Calculated properties

RbNi(CN)2Br (I4/mmm) by r²SCAN → cell volume V 575.7 Å³, number of formula units Z 4, volume per atom 20.56 Å³
VAcO4 (I4_1/amd, tetragonal) by r²SCAN → cell volume V (Z = 4) 392.2 Å³, volume per atom 16.34 Å³
LiFeO5P (Cmme, orthorhombic) by r²SCAN+U → cell volume V 341.8 Å³, number of atoms in the cell 32, volume per atom 10.68 Å³
NbTaS3 (Cm, monoclinic) by r²SCAN → cell volume V 369.4 Å³, number of atoms in the cell 20
PtCr (P4/mmm, tetragonal) by GGA-PBEsol (remark: not the ground state) → cell volume V (2 atoms) 26.39 Å³, volume per atom 13.19 Å³
BaY2Te4 (I-42d) by r²SCAN+rVV10 → cell volume V 997.9 Å³, number of formula units Z 4, volume per atom 35.64 Å³
Ga2Ni6Sc3 (Im-3m, cubic) by r²SCAN → cell volume V (44 atoms) 622.6 Å³, volume per atom 14.15 Å³
CoTaP (Pnma, orthorhombic) by r²SCAN → cell volume V 150.2 Å³, number of atoms in the cell 12
ZnNaLiS2 (C2/c, monoclinic) by optPBE-vdW → cell volume V 444.4 Å³, number of atoms in the cell 20
Cu2CaSr2Ba (R3m, rhombohedral) by r²SCAN → cell volume V (hexagonal axes, 18 atoms) 699.3 Å³
Mg7HgS6Se2 (P3m1, trigonal) by r²SCAN-L → cell volume V (16 atoms) 378.5 Å³
C14 Cr2Ti (P6_3/mmc, hexagonal) by GGA-PBE → cell volume V 161.5 Å³, number of atoms in the cell 12, volume per atom 13.46 Å³
AcCsF4 (P4/mmm, tetragonal) by GGA-PBEsol → cell volume V (Z = 1) 123.1 Å³
WYC2 (Pnma, orthorhombic) by r²SCAN → cell volume V 208.3 Å³, number of formula units Z 4
Ta2Ti2Mo5 (Fmm2) by EAM (force field) → cell volume V (36 atoms) 591.6 Å³
ScGaN2 (R-3m) by r²SCAN → cell volume V (hexagonal axes) 125.2 Å³, number of formula units Z 3